DFT results

Compound & Symmetry & Functional & Remark & Result \\
\hline
Al$_{2}$Se$_{3}$ (dialuminum triselenide) & Cmc2$_{1}$ & r²SCAN+D3(BJ) & - & cell volume 456.1 Å³; number of atoms in the cell 20; volume per atom 22.80 Å³ \\
PbAl$_{2}$HfO$_{6}$ & R32 & r²SCAN+rVV10 & - & cell volume V (hexagonal axes) 310.2 Å³; number of atoms in the cell 30 \\
Rb$_{2}$S (dirubidium sulfide) & P4$_{2}$/mnm & MACE-MPA-0+D3(BJ) (machine-learned potential) & - & conventional cell volume 277.5 Å³; number of atoms in the cell 6 \\
Mn$_{4}$SiC$_{2}$As & P$\bar{6}$m2 & HSEsol & not the ground state; doubtful & volume of the conventional unit cell 92.30 Å³; number of atoms in the cell 8 \\
BaCu$_{2}$O$_{2}$ & I4$_{1}$/amd & r²SCAN & - & volume of the conventional unit cell 329.4 Å³; number of formula units Z 4; volume per atom 16.47 Å³ \\
YCo2B2C & I4/mmm & GGA-PBEsol & - & unit cell volume 125.0 Å³; number of formula units Z 2 \\
Cu2HgGeSe2S2 & C2 & r²SCAN+rVV10 & - & unit-cell volume 338.9 Å³; number of atoms in the cell 16; volume per atom 21.18 Å³ \\
BeZn$_{3}$S$_{3}$Se & Cm & r²SCAN & - & volume of the unit cell (16 atoms) 302.6 Å³ \\
TaWCN & Pmm2 & SevenNet-l3i5 (machine-learned potential) & - & volume of the conventional unit cell (4 atoms) 42.79 Å³; volume per atom 10.70 Å³ \\
In$_{5}$AlO$_{4}$ & R$\bar{3}$m & r²SCAN & - & volume of the unit cell (hexagonal axes, 30 atoms) 484.5 Å³ \\
Zr$_{3}$B$_{4}$N & R$\bar{3}$m & r²SCAN & - & conventional cell volume (hexagonal axes, Z = 3) 258.0 Å³ \\
YPd$_{6}$Si$_{4}$ & P$\bar{6}$m2 & r²SCAN & - & volume of the conventional unit cell 168.2 Å³; number of formula units Z 1; volume per atom 15.29 Å³ \\